DFT results

formula & space group & theory & remark & total magnetic moment per formula unit [μB] \\
\hline
V₂TaNbO₈ & Immm & PBEsol & another spin order may be lower & 3.75 \\
Fe₃NiP₂ & Pmc2₁ & PBE & - & 3.37 \\
K2Bi2Mn2O7 & P-3m1 & PBE+U & another spin order may be lower & 8.00 \\
Lu₂SnS₄ & Fd3̄m & r2SCAN & - & 0.00 \\
Sr₅NiPt₂Zn₂ & Cmcm & r2SCAN & - & 0.00 \\
PdO₂ (palladium dioxide) & P3̄m1 & rev-vdW-DF2 & - & 0.00 \\
gamma-SrRh₂As₂ & - & r2SCAN & - & 0.00 \\
BiSF & I4/m & r2SCAN & - & 0.00 \\
calcite-type FeBO3 & R-3c & r2SCAN & - & 0.00 \\
U₂N₂Te & I4/mmm & HSE06 & - & 4.0 \\
CoNiIn₃ & C222 & r2SCAN & the magnetic order is undecided & 1.56 \\
Ca₂Cu₂Cr₂TeS₅ & Pm & LDA & another spin order may be lower & 6.0 \\
LuFeNS & P4/mmm & r2SCAN & not the ground state & 3.93 \\
Li₃Zn₄In₂AlS₁₀ & P1 & r2SCAN+rVV10 & - & 0.00 \\
β-CsBiS2 & P21/c & r2SCAN+rVV10 & - & 0.00 \\
Ce₂PbAt₂ & P3̄m1 & r2SCAN+rVV10 & - & 0.00 \\
B2 MnZn & Pm3̄m & PBEsol & - & 0.00 \\
CsScSe₂ & P6₃/mmc & r2SCANh & - & 0.00 \\
LiYTi₂O₆ & R3 & r2SCAN & - & 0.00 \\
Sc6AlB10S2 & P-6m2 & r2SCAN & - & 0.00 \\
Sr2Os2O7 & Fd-3m & r2SCAN & - & 0.00 \\
Ni12HgAl3 & P4/mmm & PBEsol & another spin order may be lower & 3.29 \\
CeRhTe & F4̄3m & r2SCAN & - & 1.00 \\
Cs₂NaAsBr₆ & Fm3̄m & r2SCAN+rVV10 & - & 0.00 \\